Computed values

crystal, symmetry, case, method, result
Mn5B3, I4/mcm, (001) surface, DFT-r2SCAN, E_vac − EF 4.60 eV
Ti3Te2, I4/mmm, -, r2SCAN+D4, interlayer sliding barrier 4.55 meV Å⁻²; sliding energy barrier (higher value if there are two interlayer gaps) 4.55 meV Å⁻²
Ca6Sn2NH, Fm-3m, T = 300 K, DFT-r2SCAN, frequency at 50% cumulative lattice thermal conductivity 61 cm-1; frequency at 90% cumulative lattice thermal conductivity 144 cm-1
C8H3Cl2CuNO4, P2_1/c, -, r2SCAN+rVV10, single-crystal elastic constant C46 1.2 GPa